Compound, Space group, Method, Cell volume (hexagonal axes) [Å³], Number of atoms in the cell
BePtF6, R-3, r2SCAN meta-GGA, 244.3, 24